At the r²SCAN level, Rb2Ni3S4 (rubidium nickel sulfide) [Fmmm, #69] shows an electron Fröhlich coupling constant of 1.94, an electron-polaron binding energy E_b of 26 meV, an electron polaron mass of 1.7 mₑ, a hole Fröhlich coupling constant of 3.13, a hole polaron binding energy of 42 meV and a h⁺ polaron eff. mass of 4.7 mₑ.

According to GGA-PBEsol, CO2-I (external pressure of 1 GPa) has a directionally averaged hole effective mass (harmonic mean) of 4.537 mₑ.

At the SevenNet-0 (machine-learned potential) level, Mo3Rh2Pt [P4/mmm] shows a lowest ω_opt(Γ) (< 0 if imaginary) of 63.08 1/cm.

At the r²SCAN level, the Ca-Rh-Zn compound Ca5Rh2Zn5 [C2/m, #12] shows an average volume per atom of 23 Å³/atom.